Simulation summary

LiTl3O2 in C2/m, monoclinic was studied in r²SCAN+rVV10, where its ΔEf equals -0.99 eV atom⁻¹.
Within LDA, Na2ZnSiS2Se2 in Fmm2, orthorhombic is found to have an average volume per atom of 23.1 Å^3/atom.